Computed values

Cs₅InTe₄ (space group I222) / r2SCAN+rVV10 / bulk modulus K: 9 GPa
SrVZnF₆ (space group P312) / r2SCAN+D3(BJ) / maximum local spin moment: 2.426 μB